Simulation summary

orthorhombic EuAuIn4 (Cmcm, No. 63) by r2SCAN => energy above hull 0.0 meV/atom, cohesive energy 3.02 eV/atom, states at Fermi level 0.33 per eV per atom, unenhanced Sommerfeld coefficient 4.68 mJ/(mol K²), density 8.98 g/cm³, formation energy with spin-orbit coupling -0.495 eV/atom
tetragonal Nb2Ir2In (P4/mbm, No. 127), (100)-oriented surface, 3.8 Å slab by PBEsol+DMFT => electronic heat capacity coefficient γ 14.325 mJ/(mol K²)
monoclinic TiNiPd (C2/m, No. 12) by r2SCAN => energy above hull 25 meV/atom, cohesive energy 5.00 eV/atom, states at Fermi level 0.54 per eV per atom, unenhanced Sommerfeld coefficient 3.84 mJ/(mol K²), density 8.62 g/cm³
Y3AgGa2 (P-3m1) by r2SCAN => energy above hull 58 meV/atom, cohesive energy 4.04 eV/atom, states at Fermi level 0.54 per eV per atom, unenhanced Sommerfeld coefficient 7.68 mJ/(mol K²), density 6.12 g/cm³